At the r2SCAN+rVV10 level, CdTeBr6 [#12] shows a shortest Te–Br distance of 2.68 Å and a shortest Cd–Br distance of 2.74 Å.